Computed values

crystal, symmetry, method, remark, result
hexagonal Ca2O12RaY6, P-6, HSE06, -, calculated band gap 4.7 eV
hexagonal Ba2Ga3Rh, P6_3/mmc, r2SCAN, -, resistivity times mean free path along worst axis 19.4 ×10⁻¹⁶ Ω m²
Pm-3m TmAu(110) on P4/nmm SnO(001), -, r2SCAN+rVV10 with HSE06 band edges, this method failed a lab check: a barrier's change between two metals on one substrate; 4f levels left out, electron barrier -0.24 eV; hole barrier 0.48 eV
orthorhombic At2Cs2KNaO, Immm, PBEsol, -, elastic Debye temperature 93.71 K